{"compound": "TaW3Mo4", "space_group": "Pmmm", "method": "PET-OMat-S (machine-learned potential)", "conventional cell volume [Å³]": 129.5, "number of atoms in the cell": 8}